crystal & symmetry & theory & remark & result \\
\hline
PtLuP & P$\bar{6}$m2 & PBEsol & without LO-TO splitting & maximum zone-center phonon frequency (no LO-TO splitting) 335 cm⁻¹ \\
Y$_{2}$H$_{3}$Te & P$\bar{3}$m1 & r2SCAN & - & formation energy -0.9 eV atom⁻¹ \\
Ti$_{2}$CBi & Pmmn & r²SCAN+rVV10 & - & formation energy -0.7 eV atom⁻¹ \\
Y$_{4}$As$_{3}$Te & Pmmm & r²SCAN+rVV10 & - & tellurium 5s band centre (filled states only, Fermi level at zero) -12.75 eV; Te 5p electron count per atom (filled states) 4.5; tellurium 5p band centre (filled states only, Fermi level at zero) -4.39 eV \\